Computed values

Calculations on Ge1 Mn1 Pt3 (P-1, triclinic) with r²SCAN yield a magnetic moment of 0.00 μB per atom.